{"compound": "orthorhombic cesium tetrachloroaluminate", "space_group": "Pnma, no. 62", "method": "HSE06 hybrid DFT", "calculated band gap [eV]": 7.0}
{"compound": "tetragonal PaNpO4", "space_group": "P4/mmm, no. 123", "method": "HSE06 hybrid DFT", "calculated band gap [eV]": 0.3}